DFT results

At the AMSET without the carriers' screening of phonons (r²SCAN's bands fitted to HSE06's, with spin-orbit coupling) level, Bi3InTe6 in R3m, No. 160 shows a POP share of the total hole scattering rate at 600 K (pure crystal) of 81 %, an AMSET p-type PF_best/PF_worst at 600 K and the optimal doping for the best axis of 2.0, a (S²σ)_max for hole doping along the highest-PF axis (AMSET, T = 600 K) of 5.2 μW/(cm K²), a σ (p = 10¹⁹ cm⁻³, 600 K, AMSET) of 126 S/cm and an AMSET carrier mobility at a p-type doping level of 10¹⁹ cm⁻³ and T = 600 K of 48 cm² V⁻¹ s⁻¹.